Crystal	Symmetry	Case	observed	Functional	Remark	Result
Tl4SnS3	P4/ncc	-	density 7.84 g/cm³ (tetragonal)	r2SCAN+rVV10	-	density 7.89 g cm⁻³
NiRh3In4	I4/mmm, No. 139	-	-	r2SCAN	elastically unstable	density 10.6 g cm⁻³
SrPbHf2O6	Pmn21	-	-	r2SCAN	-	density 8.99 g cm⁻³; energy above the lowest-energy combination of other phases 11 meV/atom; cohesive energy 6.64 eV per atom
TaSi2N4	P63/mmc	no spin	-	r2SCAN	-	density 6.45 g cm⁻³; cohesive energy 6.38 eV per atom; DOS at E_F 0.308 per eV per atom
TiSeTe	P2_1/m, No. 11	-	TiSeTe (CdI2 type, P-3m1): density 5.79 g/cm³ (X-ray diffraction)	r2SCAN+D3(BJ)	-	density 5.697 g cm⁻³; average nearest-neighbour interatomic distance 2.613 Å; lattice parameter a 6.356 Å; length of lattice vector b 3.651 Å; c 6.395 Å; conventional unit-cell parameter β 91.73 deg
HgGa4Sb4Te	R3m, No. 160	-	-	r2SCAN	-	density 6.05 g cm⁻³; energy above the lowest-energy combination of other phases 8 meV/atom; cohesive energy 2.65 eV per atom
NbRuS4	P1, No. 1	-	-	r2SCAN+rVV10	-	density 5.22 g cm⁻³; energy above the lowest-energy combination of other phases 69 meV/atom; cohesive energy 5.21 eV per atom; DOS at E_F 0.09 per eV per atom
Co2Al3	P-3m1	-	-	r2SCAN	-	density 4.93 g cm⁻³; energy above the lowest-energy combination of other phases 127 meV/atom; cohesive energy 4.40 eV per atom; DOS at E_F 0.70 per eV per atom
Mg2SeS3	Pm	-	-	r2SCAN	-	density 2.867 g cm⁻³; average nearest-neighbour interatomic distance 2.294 Å; lattice parameter a 5.207 Å; length of lattice vector b 4.007 Å; c 6.562 Å; conventional unit-cell parameter β 108.8 deg
Gd2W4O15	P-1, No. 2	-	-	r2SCAN+U+rVV10	-	density 7.12 g cm⁻³; energy above the lowest-energy combination of other phases 78 meV/atom
Y3ZrCo8	R3m	-	-	r2SCAN	-	density 7.67 g cm⁻³
MgSnSe2	R-3m, No. 166	-	-	r2SCAN	-	density 5.173 g cm⁻³; average nearest-neighbour interatomic distance 2.839 Å; lattice parameter a 4.068 Å; c 20.22 Å; average Mg-site bond length (6 nearest neighbors) 2.782 Å